According to HSE, Ga4BSbAs4 (space group Imm2, No. 44) has a theoretical band gap Eg of 0.62 eV.
According to r²SCAN, Y3Ru3Ge2Si (space group P-62m, No. 189) has a theoretical band gap Eg of 0.00 eV.
At the DD-r2SCANH with spin-orbit coupling level, cubic Na3SbSe4 (space group I-43m) shows a theoretical band gap Eg of 2.39 eV.
According to HSE, GaRhMoO6 (space group P42nm) has a theoretical band gap Eg of 1.51 eV.
According to HSE, MgInF3 (space group Pm-3m, No. 221) has a theoretical band gap Eg of 3.67 eV.
At the HSE level, InVO4 (indium orthovanadate) (space group Cmcm, No. 63) shows a theoretical band gap Eg of 4.70 eV.
According to HSE, BaCaMgSb2 (space group Cmc21, No. 36) has a theoretical band gap Eg of 0.76 eV.
According to HSE, the CsRb4Br5 (1 1 0) surface (space group I4/mmm, No. 139) (13.9 Å film) has a theoretical band gap Eg of 5.25 eV.
According to HSE, Y2GaRhW2O12 (space group P21, No. 4) has a theoretical band gap Eg of 2.72 eV.
According to r2SCAN+rVV10, RbSrAcCl6 (space group P-31c, No. 163) has a theoretical band gap Eg of 5.89 eV.
According to HSE, W6NiGa (space group Pm-3) (+3.6% biaxial strain in the (110) plane, other dimensions held) has a theoretical band gap Eg of 0.00 eV.
At the HSE level, WHBr6 (space group P-1, No. 2) shows a theoretical band gap Eg of 1.04 eV.
At the HSEsol level, La4Ti2Zn2Bi3AsO4 (space group Fmm2, No. 42) shows a theoretical band gap Eg of 0.00 eV.
At the HSE level, LaSe2F (space group Pm, No. 6) shows a theoretical band gap Eg of 1.34 eV.
At the HSE level, AuIr5S8 (space group F-43m, No. 216) shows a theoretical band gap Eg of 0.00 eV.
According to HSE, SrNb6O16 (space group Amm2, No. 38) has a theoretical band gap Eg of 3.22 eV.